Calculated properties

We ran HSE06+SOC on LaAsS in Pnma and found that its intrinsic carrier conc. (T = 300 K) is 7.5e+17 cm⁻³, its intrinsic carrier conc. (T = 600 K) is 5.4e+18 cm⁻³ and its intrinsic carrier conc. (T = 900 K) is 1.4e+19 cm⁻³.

We ran HSE06+SOC on ordered Sn0.5Si0.5Se2 in P-42c and found that its intrinsic carrier conc. (T = 900 K) is 5.2e+16 cm⁻³.

We ran HSE06+SOC on SnSe3 in P2_1/m and found that its intrinsic carrier conc. (T = 300 K) is 2e+20 cm⁻³, its intrinsic carrier conc. (T = 600 K) is 2.5e+20 cm⁻³ and its intrinsic carrier conc. (T = 900 K) is 3.2e+20 cm⁻³.

When Ag3Ga3SiSe8 in P-4 is calculated with r2SCAN+SOC, the intrinsic carrier conc. (T = 900 K) is 6.5e+15 cm⁻³.